First-principles data

crystal & symmetry & theory & result \\
\hline
LiFeAlF$_{6}$ & P4$_{2}$nm, no. 102 & HSE06 hybrid DFT & calculated least direct gap 4.42 eV \\
Mg3PCl3 & Pm-3m & HSE06 hybrid DFT & calculated smallest direct gap 3.307 eV \\
Ti3Nb2Rh2 & I4/mmm & r2SCAN meta-GGA & bulk modulus 179 GPa \\
ordered PbTe$_{0.1}$S$_{0.1}$Se$_{0.8}$ & P$\bar{1}$, no. 2 & DFT (PBEsol) & formation energy -0.52 eV per atom \\